Simulation summary

formula & space group & functional & result \\
\hline
Ga$_5$Mn$_2$Ti$_4$ & P2/m & r²SCAN & EFG V$_{zz}$ (Mn) 1.90 ×10²¹ V/m²; asymmetry parameter of the electric field gradient at Mn 0.54; magnitude of the Mn quadrupole coupling constant 15.1 MHz; Mn NQR frequency ν$_{NQR}$ (highest line) 4.32 MHz \\
TcBr$_3$Cl & Cc & r2SCAN+rVV10 & EFG V$_{zz}$ (Tc) 3.73 ×10²¹ V/m²; asymmetry parameter of the electric field gradient at Tc 0.39; magnitude of the Tc quadrupole coupling constant 11.6 MHz; Tc NQR frequency ν$_{NQR}$ (highest line) 1.92 MHz; EFG V$_{zz}$ (Cl) 16.1 ×10²¹ V/m²; asymmetry parameter of the electric field gradient at Cl 0.16 \\